Computed values

Task: estimate the r2SCAN+rVV10 result for NbLi3OCl5 in P2/m.
Answer: net magnetic moment 0.00 μB/atom

Task: estimate the HSE06 result for the magnesium vanadium hydride MgV2H6 in I4/mmm.
Answer: calculated band gap 0.00 eV

Task: estimate the r2SCAN+rVV10 result for the rubidium silver telluride RbAg3Te2 in C2/m.
Answer: density-of-states mass of the electrons 0.18 mₑ, electron mass in the lightest direction 0.13 mₑ, electron mass in the heaviest direction 0.24 mₑ, electrons' distance to the next band at their edge 0.83 eV, density-of-states mass of the holes 1.65 mₑ and hole mass in the lightest direction 0.19 mₑ

Q: What does HSEsol give for the potassium iodide K7I5 in C2/m?
A: The volume is 48.2 Å³/atom.

Q: What does PBE give for SbAsO3 in I4_1md?
A: The formation energy is -1.23 eV/atom.

Task: estimate the PET-OMAD-S (machine-learned potential) result for B2NP in P3m1.
Answer: elastic constant C44 161.0 GPa, Poisson's ratio (Hill average) 0.197, Vickers hardness (empirical estimate) 24.76 GPa, longitudinal speed of sound in a polycrystal 11.67 km/s, transverse speed of sound in a polycrystal 7.172 km/s and elastic Debye temperature 1147 K

Q: What does G₀W₀@r2SCAN (with r2SCAN's spin-orbit coupling added) give for In2SiF6 in Fm-3m?
A: The calculated least direct gap by G0W0 with spin-orbit coupling is 6.53 eV and the calculated excess of the least direct gap over the band gap by G0W0 with spin-orbit coupling is 0.00 eV.

Task: estimate the PBEsol result for HfMoC in R3m.
Answer: density of states within about 0.2 eV of the Fermi level 0.639 states/eV per atom, mean Fermi velocity 3.300 10⁵ m/s, elastic constant C11 336.4 GPa, elastic constant C12 114.4 GPa, elastic constant C13 157.4 GPa and elastic constant C33 322.9 GPa